First-principles data

r²SCAN gives BiOSe (I4/mmm) a calculated logarithmic volume derivative of the minimum direct bandgap of -0.65 eV and an inverse volume compressibility of 76.7 GPa.

r2SCAN+U predicts that FeCrTeO$_6$ (P4$_2$nm) has a calculated logarithmic volume derivative of the minimum direct bandgap of -0.77 eV, a logarithmic volume derivative of the magnetic moment of 0.17 and an inverse volume compressibility of 210 GPa.